WMnMoAl (space group F-43m), with the lattice vectors of WMnFeAl
functional: PBEsol+DMFT
electronic specific heat coefficient C<sub>el</sub>/T: 13.480 mJ/(mol K²)

TaRu2Ti (space group Fm-3m)
functional: PBEsol+DMFT
electronic specific heat coefficient C<sub>el</sub>/T: 8.796 mJ/(mol K²)